tetragonal Cu4PS [#123] | PBEsol, at 300 K with vibrations | vibrationally corrected PBEsol equilibrium volume at 300 K: 13.79 Å³ per atom
cubic In6HoNa [#225] | PBEsol, at 300 K with vibrations | vibrationally corrected PBEsol equilibrium volume at 300 K: 24.44 Å³ per atom